Computed values

Within LAK, GdAlO3 perovskite in Pnma is found to have an elastic stiffness constant C33 of 393 GPa, an elastic stiffness constant C44 of 148 GPa and an elastic stiffness constant C66 of 160 GPa.
Within rVV10, Se₄Sn₃Te₂ in P3̄m1 is found to have an elastic stiffness constant C33 of 18.93 GPa, an elastic stiffness constant C44 of 8.54 GPa and a Hill-averaged Poisson ratio of 0.321.